Calculations on CrMoSiO6 (P4_2nm, No. 102) with HSE yield a max. abs. magnetic moment per Cr atom (within atomic spheres) of 2.40 μB and a max. abs. magnetic moment per Mo atom (within atomic spheres) of 0.56 μB. With r²SCAN+U, we obtain for Ba4Mn3ScO12 (R-3m, No. 166) a mean on-site force constant Φii of Ba of 87 N/m, a mean on-site force constant Φii of Mn of 393 N/m, a mean on-site force constant Φii of Sc of 164 N/m and a mean on-site force constant Φii of O of 166 N/m.